Simulation summary

Y2SiTe [I41/amd], on the lattice of Y2SiSe by GGA-PBEsol -> ρ(300 K) 27.5 μΩ·cm
K2CrO4 [Pnma] by r2SCAN meta-GGA -> static dielectric constant κ 7.1 [experiment: static permittivity 7.3 (293 K)]